DFT results

When the (100) Na4EuC3N6 surface [Im-3m] is calculated with DFT (r2SCAN), the surface formation energy is 0.6 J/m2. When the (10-11) surface of Y2Cu15 [R-3m] is calculated with DFT (r2SCAN), the surface formation energy is 1.5 J/m2. We ran DFT (r2SCAN) on the (123) surface of TiCdAl2As4 [I-4] (remark: may be polar) and found that its surface formation energy is 0.9 J/m2. We ran PET-OMat-S (machine-learned potential) on the (10-10) Zn2Ni3Hf surface [P-3m1] (thickness t = 7.2 Å) and found that its surface formation energy is 1.7 J/m2. We ran DFT (r2SCAN) on the (111) In2Ba6O surface [Fm-3m] (top layer Ba3In, then O) and found that its surface formation energy is 0.5 J/m2. When the (112) MgLi2SiSe4 surface [I-4] is calculated with DFT (r2SCAN), the surface formation energy is 0.6 J/m2. When the (210) rock-salt manganese mononitride surface [Fm-3m] (top layer a half-occupied layer of MnN, then MnN) is calculated with DFT (r2SCAN), the surface formation energy is 1.5 J/m2. We ran DFT (r2SCAN) on the (11-20) Nb7HfAg8O24 surface [R3] and found that its surface formation energy is 1.0 J/m2.